Simulation summary

1. diamond (carbon): DFT (PBEsol) density ρ 3.546 g/cm3, average nearest-neighbor distance ⟨d$_{NN}$⟩ 1.540 angstrom, a 3.557 angstrom, ⟨d⟩ from the C site to its 4 NNs 1.540 angstrom [lab value: density = 3.51 g/cm³ (cubic), a = 3.57 Å (diamond, experimental reference value)]